DFT results

[r2SCAN+rVV10] Sr3CaO4 [Cmmm]: unit cell volume = 258.6 Å³, number of formula units Z = 2
[hybrid DFT (HSE06)] BeHgMgSe3 [Imm2]: volume of the conventional unit cell (Z = 2) = 286.5 Å³, volume per atom = 23.88 Å³
[DFT (r2SCAN)] CdZn5Se6 [P3m1]: unit cell volume = 284.5 Å³, number of atoms in the cell = 12
[DFT (PBEsol)] NiAs-type niobium monosulfide [P6_3/mmc]: volume of the conventional unit cell = 60.41 Å³, number of atoms in the cell = 4, volume per atom = 15.10 Å³
[hybrid DFT (HSE06)] Pt4GeTe5 [R-3m]: unit-cell volume (hexagonal axes, Z = 3) = 651.2 Å³
[DFT (PBEsol)] Sr2Mg3InAg2 [I4mm]: unit cell volume = 399.8 Å³, number of atoms in the cell = 16
[PET-OMat-S (machine-learned potential)] ScInAl4N6 [Cm]: unit cell volume (24 atoms) = 287.0 Å³
[optB88-vdW] Mg7Si4O14(OH)2 [C2]: volume of the unit cell = 549.3 Å³, number of atoms in the cell = 58
[DFT (r2SCAN)] InTaO2 [R-3]: cell volume V (hexagonal axes, Z = 18) = 1237 Å³, volume per atom = 17.18 Å³
[r2SCAN+rVV10] KTmS2 [R-3m]: unit cell volume (hexagonal axes) = 295.6 Å³, number of atoms in the cell = 12, volume per atom = 24.63 Å³
[DFT (r2SCAN)] Ba2YPd3 [Cmcm]: conventional cell volume = 672.5 Å³, number of formula units Z = 4
[DFT (r2SCAN)] VMn3Pd12 [P4/mmm]: cell volume (Z = 1) = 236.5 Å³
[DFT (r2SCAN)] Zr4InSnN2 [P-6m2]: unit cell volume (8 atoms) = 139.0 Å³
[DFT (r2SCAN)] Pb(SCN)Cl [Pnma]: cell volume (20 atoms) = 421.8 Å³
[PET-OMat-S (machine-learned potential)] Sc6Mn3Al2GaC3 [C2/m]: volume of the unit cell (30 atoms) = 459.9 Å³
[DFT (r2SCAN)] K2ZnSnSeTe3 [Cm]: volume of the unit cell (16 atoms) = 565.5 Å³